## V2ReBr8 (P2)
r2SCAN+U results
unit cell volume: 310.2 Å³
number of formula units Z: 1

## chalcopyrite CuGaS2 (I-42d)
r2SCANh results
unit cell volume: 297.4 Å³
number of formula units Z: 4

## SrSnS3 (Pm-3m)
LAK results
unit cell volume: 126.8 Å³
number of atoms in the cell: 5

## WNi6Be (P4/mmm)
DFT-r2SCAN results
cell volume (Z = 1): 85.60 Å³
volume per atom: 10.70 Å³